Calculated properties

Formula	Space group	Functional	Volume of the unit cell (Z = 1) [Å³]
MnFeCo3Ni3	P-4m2	GGA-PBEsol	84.82